Fe3Zr2Ge (P63/mmc); r²SCAN+DMFT at 600 K with a fixed double counting; magnetic-ion share of the DMFT DOS at the gap edge where that share is smaller (0 if gapless or if a wide band sets the gap) 0.00 %
ZnAu2La8 (C2/m); r²SCAN; nearest-neighbour La–Au distance 2.98 angstrom; nearest-neighbour La–Zn distance 3.17 angstrom
TiRb2F5 (Immm), (010) facet, film 6.3 angstroms in thickness; HSE; net spin moment 0.12 Bohr magnetons per atom
Bi3RhMn (Cmmm); r²SCAN+rVV10; mean atomic volume 25.0 A^3/atom
amorphous Ge0.4Sb0.26Se0.2Te0.14; r²SCAN+rVV10 (remark: a learned potential made the glass; this method failed its lab check; its conductivities tend to be low); thermal conductivity at 300 K from Allen-Feldman theory 0.171 W/m-K; coefficient of thermal diffusivity at 300 K 0.124 mm²/s
IrRuBa2O6 (R-3m), Mössbauer hyperfine parameters of 193Ir; r²SCAN; average Mössbauer isomer shift (IS) referenced to iridium metal -1.33 mm/s
GaIn2Rh3 (Cmmm); r²SCAN; real part of the dielectric function at 633 nm 0.65; imaginary permittivity ε″ at 633 nm 15
Mg2Cu3 (Cmce); r²SCAN; formation energy -0.04 eV/atom
FeCs3Se3 (Cmce); r²SCAN+rVV10; E(VB) − E(VB−1) in the spin channel of the valence-band maximum 0.00 eV
ordered SnS1.5Te0.5 (C2/m); optB86b-vdW; near-Fermi-level density of states (DOS, window half-width ≈ 0.4 eV) 0.142 states/eV per atom
CaRb2Cl2I2 (I4/mmm), at 6 GPa; DFT-LDA; computed min. direct gap 3.739 eV
Zr4C2AsS (P-6m2); r²SCAN (remark: metallic, and in good metals electrons carry most of the heat); electronic contribution to the thermal conductivity at 300 K (Wiedemann–Franz law) 23 W/m-K; K/μ 1.51; longitudinal sound velocity v_L 7.07 km/s; transverse acoustic velocity 4.19 km/s; Debye-averaged speed of sound 4.64 km/s; Debye temperature (Θ_D) 549 K; minimum lattice thermal conductivity 1.4 W/m-K
C15H10CdO6 (P2/c), missing H atom, 4g site (0.47, 0.07, 0.1), chemical potentials set by the decomposition products; r²SCAN+rVV10 with HSE06 band edges; energy of formation for net charge +1 with the electron chemical potential at the VBM 1.98 eV; energy of formation for net charge 0 with the electron chemical potential at the VBM 2.16 eV
GaRu2V2 (Cmcm); r²SCAN; ħω_p 2.26 eV; v_F,rms 2.75 ×10⁵ m/s; electrical resistivity times electron MFP 29.9 ×10⁻¹⁶ Ω m²; minimum plasma frequency 1.37 eV; largest principal plasma frequency 2.75 eV; ρ × λ (best axis) 21.7 ×10⁻¹⁶ Ω m²
K3MnO3 (P21/c); r²SCAN+U shifted to the HSE06 gap; direct absorption onset at α = 1 μm⁻¹ 3.23 eV; computed energy difference ΔE (absorption onset minus band gap) 0.08 eV; direct absorption onset at α = 10 μm⁻¹ 3.39 eV; linear absorption coefficient (direct transitions, 589 nm) 0.00 per μm; maximum theoretical PV efficiency for a 0.5-micrometer-thick absorber (direct absorption only) 2.5 %
B2 AuCs; r²SCAN; E_hull 6 meV atom⁻¹; atomization energy per atom 2.41 eV/atom; theoretical density 7.02 g/cm³; formation energy with SOC -0.299 eV/atom [experiment: density = 7.065 g/cm³ (CsCl type)]